Calculated properties

When Ti3Br2Cl4 (P3m1) (on the lattice of Zr3Br2Cl4) is calculated with HSEsol, the theoretical electronic band gap is 0.54 eV.
We ran HSE06 on Ba6Nd2Ti4O17 (P6_3/mmc) (remark: 4f levels left out) and found that its theoretical electronic band gap is 4.38 eV.
We ran r2SCAN on La2Rh3Ge (R-3m) and found that its theoretical electronic band gap is 0.00 eV.
We ran HSE12 on C4N5S3 (P-1) (+2% uniaxial strain along [010], other dimensions held) and found that its theoretical electronic band gap is 0.00 eV.